With PBEsol+DMFT, we obtain for LaFeCN (P4/nmm) (at 5 GPa) a long-time d-shell moment in the paramagnet (maximum over sites) of 0.231 μ_B, an instantaneous d-shell moment (maximum over sites) of 1.745 μ_B and an effective mass enhancement of 1.394. Calculations on orthorhombic LaYO₃ with r2SCAN yield a C11 of 258 GPa, a C12 of 101 GPa, a C13 of 108 GPa, a C22 of 188 GPa, a C23 of 103 GPa and a C33 of 242 GPa.